Computed values

- strontium dialuminate (SrAl4O7) in No. 15, at a temperature of 300 K: r²SCAN third-order anharmonic force in classically sampled thermal configurations as a percent of the harmonic force 14, percent of heat-carrying phonon scattering due to four-phonon processes 6, 100 × κ_C/(κ_P + κ_C) 7
- BaSi7N10 in No. 7, at a temperature of 600 K: r²SCAN third-order anharmonic force in classically sampled thermal configurations as a percent of the harmonic force 16, percent of heat-carrying phonon scattering due to four-phonon processes 10, 100 × κ_C/(κ_P + κ_C) 23
- Sr4MgFe2O6S2 in No. 115, at a temperature of 600 K: r²SCAN third-order anharmonic force in classically sampled thermal configurations as a percent of the harmonic force 23, percent of heat-carrying phonon scattering due to four-phonon processes 12, 100 × κ_C/(κ_P + κ_C) 20
- 21R-silicon carbide in No. 160, at a temperature of 600 K: r²SCAN third-order anharmonic force in classically sampled thermal configurations as a percent of the harmonic force 14, percent of heat-carrying phonon scattering due to four-phonon processes 3, 100 × κ_C/(κ_P + κ_C) 1
- Sr2ZrSnO6 in No. 14, at a temperature of 300 K: r²SCAN third-order anharmonic force in classically sampled thermal configurations as a percent of the harmonic force 14, percent of heat-carrying phonon scattering due to four-phonon processes 9, 100 × κ_C/(κ_P + κ_C) 12
- lithium orthotantalate (Li3TaO4) in No. 13, at a temperature of 300 K: r²SCAN third-order anharmonic force in classically sampled thermal configurations as a percent of the harmonic force 16, percent of heat-carrying phonon scattering due to four-phonon processes 11, 100 × κ_C/(κ_P + κ_C) 17
- Ba5TeS4 in No. 12, at a temperature of 300 K: r2SCAN+rVV10 third-order anharmonic force in classically sampled thermal configurations as a percent of the harmonic force 19, percent of heat-carrying phonon scattering due to four-phonon processes 6, 100 × κ_C/(κ_P + κ_C) 5
- Cs3Fe2S4 in Pnma, at 300 K: r2SCAN+rVV10 third-order anharmonic force in classically sampled thermal configurations as a percent of the harmonic force 24, percent of heat-carrying phonon scattering due to four-phonon processes 12, 100 × κ_C/(κ_P + κ_C) 24
- Ca6N2Te3 in No. 167, at a temperature of 600 K: r2SCAN+rVV10 third-order anharmonic force in classically sampled thermal configurations as a percent of the harmonic force 22, percent of heat-carrying phonon scattering due to four-phonon processes 10, 100 × κ_C/(κ_P + κ_C) 22
- O3-sodium cobalt oxide in No. 166, at a temperature of 300 K: r2SCAN+U third-order anharmonic force in classically sampled thermal configurations as a percent of the harmonic force 14, percent of heat-carrying phonon scattering due to four-phonon processes 9, 100 × κ_C/(κ_P + κ_C) 0.00
- AgMgZn2Se4 in No. 121, at a temperature of 300 K: r2SCAN+rVV10 third-order anharmonic force in classically sampled thermal configurations as a percent of the harmonic force 26, percent of heat-carrying phonon scattering due to four-phonon processes 22, 100 × κ_C/(κ_P + κ_C) 6
- Al2BiSb in No. 122, at a temperature of 300 K: r2SCAN+rVV10 third-order anharmonic force in classically sampled thermal configurations as a percent of the harmonic force 18, percent of heat-carrying phonon scattering due to four-phonon processes 15, 100 × κ_C/(κ_P + κ_C) 1
- holmium pentaphosphide (HoP5) in No. 11, at a temperature of 600 K: r²SCAN third-order anharmonic force in classically sampled thermal configurations as a percent of the harmonic force 23, percent of heat-carrying phonon scattering due to four-phonon processes 6, 100 × κ_C/(κ_P + κ_C) 4
- Ba5Au2O8 in I4/mmm, at 300 K: r²SCAN third-order anharmonic force in classically sampled thermal configurations as a percent of the harmonic force 18, percent of heat-carrying phonon scattering due to four-phonon processes 15, 100 × κ_C/(κ_P + κ_C) 13
- TiVO4 in No. 12, at a temperature of 600 K: r2SCAN+U third-order anharmonic force in classically sampled thermal configurations as a percent of the harmonic force 21, percent of heat-carrying phonon scattering due to four-phonon processes 14, 100 × κ_C/(κ_P + κ_C) 19
- Ga2SbAs in No. 122, at a temperature of 600 K: r2SCAN+rVV10 third-order anharmonic force in classically sampled thermal configurations as a percent of the harmonic force 24, percent of heat-carrying phonon scattering due to four-phonon processes 17, 100 × κ_C/(κ_P + κ_C) 2